barium magnesium platinum oxide (BaMgPt₂O₆) (#193), (0001) slab by DFT-r2SCAN => surface energy 0.79 J/m²